Task: estimate the r²SCAN result for KNbO3 in R-3.
Answer: lowest Γ-point phonon frequency excluding acoustic modes (imaginary reported as negative) 116.8 cm-1, directionally averaged lattice thermal conductivity κ_L at room temperature 4.028 W/m-K, κ_L (⊥ c, 300 K) 4.923 W/m-K, c-axis lattice thermal conductivity at room temperature 2.237 W/m-K and directionally averaged lattice thermal conductivity at room temperature without isotope scattering 4.035 W/m-K
Experimentally, KNbO3 (orthorhombic, Amm2) has a thermal conductivity of 4 W/(m K).